Simulation summary

| Formula | Space group | Functional | Remark | Enthalpy of mixing ΔH_mix from the I4/mcm end members Ca2Ag and Ca2Zn [meV atom⁻¹] |
|---|---|---|---|---|
| Ca4ZnAg | No. 97 | r²SCAN+rVV10 | doubtful: the cell and its end members may not have kept one structure | 3.39 |